Computed values

formula & symmetry & functional & result \\
\hline
Rb3Gd5O9 & P3m1 & DFT (r2SCAN) & unit cell volume (Z = 1) 289.5 Å³ \\
Mg$_{2}$ZnCdIn$_{2}$ & P$\bar{4}$m2 & HSE12s & cell volume 144.2 Å³; number of formula units Z 1 \\
ordered ZnSn$_{0.5}$Si$_{0.5}$O$_{3}$ & R3 & DFT (PBEsol) & cell volume (hexagonal axes) 305.6 Å³; number of atoms in the cell 30 \\
Ag$_{2}$CuSiTe$_{4}$ & I$\bar{4}$2m & r2SCAN+SOC & volume of the conventional unit cell 459.9 Å³; number of formula units Z 2 \\
Ti$_{3}$Co$_{4}$Be$_{7}$Si & R$\bar{3}$m & DFT (r2SCAN) & volume of the unit cell (hexagonal axes) 944.1 Å³; number of formula units Z 6; volume per atom 10.49 Å³ \\
ZrNb$_{2}$Si$_{2}$ & P4/mbm & DFT (PBEsol) & unit-cell volume 163.4 Å³; number of formula units Z 2; volume per atom 16.34 Å³ \\
Ta$_{3}$NbGa$_{2}$C & Fd$\bar{3}$m & DFT (r2SCAN) & cell volume V 1676 Å³; number of formula units Z 16; volume per atom 14.96 Å³ \\
Hf$_{2}$O & P$\bar{3}$m1 & HISS & unit-cell volume (3 atoms) 45.74 Å³; volume per atom 15.25 Å³ \\
UCuPO & P4/nmm & r2SCAN+rVV10 & volume of the conventional unit cell (8 atoms) 117.3 Å³ \\
ZrRuN$_{2}$ & P4/mmm & DFT (PBEsol) & unit-cell volume 43.04 Å³; number of formula units Z 1 \\
Mg$_{5}$Zn & R32 & MS0 & conventional cell volume (hexagonal axes) 374.0 Å³; number of atoms in the cell 18 \\
Ni$_{2}$CuAl$_{4}$ & R3m & DFT (r2SCAN) & volume of the unit cell (hexagonal axes) 278.0 Å³; number of atoms in the cell 21 \\